Ca3CuRhO6 in C2/c, at 600 K
functional: r2SCAN
cubic-to-harmonic force ratio in percent at classical thermal displacements: 23
percent 4-phonon contribution to τ⁻¹ of heat-carrying phonons: 13
Wigner coherence term as a percentage of total κL: 31

CsGd2Ag3Se5 in Cmcm, at 300 K
functional: r²SCAN+rVV10
cubic-to-harmonic force ratio in percent at classical thermal displacements: 23
percent 4-phonon contribution to τ⁻¹ of heat-carrying phonons: 12
Wigner coherence term as a percentage of total κL: 16

GdWO4Cl in C2/m, at 300 K
functional: r2SCAN
cubic-to-harmonic force ratio in percent at classical thermal displacements: 14
percent 4-phonon contribution to τ⁻¹ of heat-carrying phonons: 23
Wigner coherence term as a percentage of total κL: 17

Na3BiO4 in P2/c, at 600 K
functional: r2SCAN
cubic-to-harmonic force ratio in percent at classical thermal displacements: 26
percent 4-phonon contribution to τ⁻¹ of heat-carrying phonons: 18
Wigner coherence term as a percentage of total κL: 27